{"compound": "IrFe5", "space_group": "C2/m", "method": "DFT-PBEsol", "volume of the conventional unit cell [Å³]": 140.5, "number of formula units Z": 2}